Crystal  Symmetry  System  Functional  Remark  Result
Nb3Al2N (niobium aluminum nitride)  P4_132  (110) facet, terminated by 2 Nb over 2 Al  r2SCAN  -  mean of the two principal surface stresses (tension positive) 1.6 N/m
Sc5BiSb4 (scandium bismuth antimonide)  Immm  -  r2SCAN+rVV10  -  bare conduction-electron plasma energy Ep 2.68 eV; lowest plasmon frequency 15.61 eV; solar absorptance αs (opaque) 55 %; VLT (10 nm film) 28 %; hyperbolic bandwidth 0.00 eV; avg. Im ε_inter for λ from 800 to 2500 nm 12
CaF2  Fm-3m  Li on Ca's site  r2SCAN with HSE06 band edges  -  ZPL (e⁻ capture at q = 0) 7.97 eV; lattice relaxation energy for electron capture by the 0 charge state 3.08 eV; mean energy of the phonons coupled to electron capture by a center of charge 0 48 meV; S (Huang–Rhys, lower bound) for e⁻ capture at q = 0 63.7; classical electron capture barrier for charge state 0 1.94 eV; luminescence band maximum for radiative capture of an electron by the defect with charge 0 4.89 eV
MgMn3CrO8 (magnesium manganese chromium oxide)  Cm  -  r2SCAN+U  -  bulk elastic modulus 140 GPa
Mn5Fe(PO4)6  P1  -  r2SCAN+U  -  elastic stiffness constant C24 1.5 GPa; elastic stiffness constant C25 8.3 GPa; elastic stiffness constant C26 8.6 GPa; elastic stiffness constant C34 3.1 GPa; elastic stiffness constant C35 11.8 GPa; elastic stiffness constant C36 0.9 GPa
HgInSeI  P3m1  -  r2SCAN+rVV10 shifted to the HSE06 gap  -  calculated onset energy in excess of the band gap Eg 0.11 eV; lowest photon energy with direct absorption coefficient α_dir ≥ 10 μm⁻¹ 2.83 eV; coefficient of direct absorption for 589 nm light 3.4 per μm; theoretical maximum power conversion efficiency of a 0.5 μm thick solar cell from direct absorption 28.2 %
Bi2O5S  P1  -  r2SCAN + SOC  -  σ/τ (undoped, best-conducting axis, 900 K) 5.9e-05 ×10¹⁸ per Ω m s; undoped electrical conductivity normalised by relaxation time τ (second principal axis, 900 K) 3.4e-05 ×10¹⁸ per Ω m s; smallest eigenvalue of the σ/τ tensor at zero doping and 900 K 1.9e-05 ×10¹⁸ per Ω m s
KAc2NpO8  P2/m  -  r2SCAN  -  electron DOS effective mass 12 m_0; conduction band effective density of states Nc at 300 K 9.8e+20 cm⁻³; CB1–CB2 separation 0.65 eV; hole effective mass 8.3 m_0; mdh* 8.8 m_0; Nv at 300 K 6.6e+20 cm⁻³
CoBa2B6O12  R-3  neutral barium vacancy, in the barium-rich limit  r2SCAN+U  -  ΔEf 9.0 eV
Ta3Se4 (tantalum selenide)  P6_3/m  -  r2SCAN  -  maximum ρλ over the transport axes 272 ×10⁻¹⁶ Ω m²
SrBi2O6 (strontium bismuth oxide)  P-31m  electrons in the conduction band  HSE06 + SOC  -  thermoelectric power at 900 K and a carrier density of 1e+18 cm⁻³ -528 μV/K; thermoelectric power at 900 K and a carrier density of 1e+19 cm⁻³ -332 μV/K; thermoelectric power at 900 K and a carrier density of 1e+20 cm⁻³ -152 μV/K
LaCuSn3  Cmmm  -  r2SCAN  -  free-carrier plasma frequency 3.09 eV; rms electron group velocity at EF 5.21 ×10⁵ m/s; ρλ 30.4 ×10⁻¹⁶ Ω m²; smallest intraband plasma frequency 2.03 eV; maximum plasma frequency 3.51 eV; ρλ along the most favorable axis 25.3 ×10⁻¹⁶ Ω m²
In3AlN2PAs  Cm  -  r2SCAN  -  mean nearest-neighbor distance dNN(In) 2.234 Å; mean nearest-neighbor distance dNN(Al) 1.866 Å
Mg2RhIn2 intermetallic  I4_1/amd  -  r2SCAN  -  average Bader charge of Mg 1.45 e; average Bader charge of Rh -1.81 e; average Bader charge of In -0.55 e
rutile GeO2  P42/mnm  N on O's site next to Si on Ge's site  HSE06  N_O–Si_Ge(+4) has rearranged away from the named sites  defect magnetic moment μ in the q = +4 state 1 μ_B
NbTa2SiC4  P3m1  -  PET-OMat-S (machine-learned potential)  -  E_form 0.0 eV/atom
La2Zn3In5 intermetallic  Ibam  -  r2SCAN  -  5d orbital population per La atom (occupied states) 2.3; DOS-weighted average of E − EF over occupied La 5d states -2.17 eV; 4f orbital population per La atom (occupied states) 0.2; DOS-weighted average of E − EF over occupied La 4f states -1.36 eV; 3d orbital population per Zn atom (occupied states) 9.9; DOS-weighted average of E − EF over occupied Zn 3d states -7.80 eV
zinc gallium selenide (ZnGa2Se4)  P-42m  600 K  r2SCAN  -  cubic anharmonic force as a percentage of the harmonic force at classical thermal displacements 25; Γ_4ph as a percentage of Γ_total for heat-carrying phonons 16; percentage of lattice thermal conductivity from wave-like tunnelling 3
GaSe  P-6m2  Se vacancy, site 2g at 0 0 0.35  HSE06  -  (0/1-) CTL above the VBM 1.22 eV; (0/1-) CTL below the CBM 0.63 eV; (1-/2-) CTL above the VBM 1.61 eV; (1-/2-) CTL below the CBM 0.23 eV
6H-perovskite Ir2ZnBa3O9  -  -  r2SCAN  -  maximum local spin magnetic moment μ_spin within a sphere 0.34 μ_B; E(best non-AM order) − E(best AM order) -28 meV per magnetic atom
Li2Sr3Mg2Bi4 intermetallic  P-3m1  -  r2SCAN+rVV10  -  average Bader volume of Li 4.2 Å³; average Bader volume of Sr 21.7 Å³; average Bader volume of Mg 8.5 Å³; average Bader volume of Bi 60.7 Å³
Ti2Ir2BiAs (titanium iridium bismuth arsenide)  Pm  arsenic vacancy, on the 1b lattice site at 0.62, 0.5, 0.39  r2SCAN with HSE06 band edges  further charges may be stable  ZPL (e⁻ capture at q = 0) 0.64 eV; lattice relaxation energy for electron capture by the 0 charge state 0.12 eV; mean energy of the phonons coupled to electron capture by a center of charge 0 22 meV; S (Huang–Rhys, lower bound) for e⁻ capture at q = 0 5.4; classical electron capture barrier for charge state 0 0.57 eV; luminescence band maximum for radiative capture of an electron by the defect with charge 0 0.52 eV
P4/mmm FePt(101) on P6/mmm TaB2(0001)  -  -  r2SCAN+rVV10  -  work of separation per unit area 5.12 J/m^2; shortest interatomic distance across the interface 2.57 Å; work function difference (FePt minus TaB2) -0.05 eV
InGaZnO4  P2/m  N on O's site next to interstitial H, an ordered alloy  r2SCAN  N_O–H_i(+5) may not be converged  metastable (5+/4+) CTL above the VBM -0.13 eV
ZnTa2O6  Pbcn  Ti on Ta's site, site 4c at 0 0.78 0.25  r2SCAN with HSE06 band edges  further charges may be stable  (1-/2-) CTL above the VBM 4.12 eV; (1-/2-) CTL below the CBM 0.54 eV
In3AgP2Se2  P-4m2  -  LDA  -  cell volume per atom 26 Å³ per atom
Sn3Ba4GeO12  P1  -  r2SCAN  -  density 5.339 g/cm³; mean NN distance 2.049 Å; cell parameter a 4.213 Å; cell length b 6.197 Å; c-axis length 13.94 Å; average bond length from Ge to its 4 closest atoms 1.785 Å
BiRuTe (bismuth ruthenium telluride)  P2_1/c  -  r2SCAN shifted to the HSE06 gap  -  n∞ 4.71; high-frequency relative permittivity 22.2; refractive index at 589 nm 5.11; zero-frequency electronic birefringence Δn(0) 0.330; birefringence Δn at 589 nm 1.363; lowest photon energy with direct absorption coefficient α_dir ≥ 1 μm⁻¹ 1.06 eV
Mo2P4O15  P2_1/c  -  r2SCAN+U  -  net magnetic moment μ 0.0 μB per atom
C7H6O4  P-1  -  r2SCAN+rVV10  -  effective electron mass at 20° to the [11−1] direction 1.5 m_0; effective electron mass at 14° to the [1−10] direction 3.5 m_0; electron effective mass at 17° from the c axis 6.8 m_0
La2Cu2Al intermetallic  Immm  -  r2SCAN  -  bare conduction-electron plasma energy Ep 3.78 eV; minimum Drude plasma frequency over polarization directions 3.22 eV; lowest plasmon frequency 11.92 eV; localised surface plasmon Q factor (−ε1/ε2) for 633 nm light 0.41; solar absorptance αs (opaque) 36 %; VLT (10 nm film) 25 %
BiBaBS4  C2/m  electrons in the conduction band  HSE06 + SOC  -  thermoelectric power at 300 K and a carrier density of 1e+18 cm⁻³ -639 μV/K; thermoelectric power at 300 K and a carrier density of 1e+19 cm⁻³ -441 μV/K; thermoelectric power at 300 K and a carrier density of 1e+20 cm⁻³ -242 μV/K; thermoelectric power at 300 K and a carrier density of 1e+21 cm⁻³ -71 μV/K